With r²SCAN, we obtain for Ca2LaSnO in P4/mmm a first-neighbor distance r(Ca–O) of 2.43 Å, a first-neighbor distance r(La–O) of 2.51 Å and a first-neighbor distance r(La–Sn) of 3.44 Å. With r²SCAN, we obtain for Lu3AlO6 in R-3 a crystal density of 8.71 g/cm^3, an energy relative to the most stable decomposition products of 33 meV per atom and a crystal binding energy relative to isolated atoms of 7.07 eV per atom.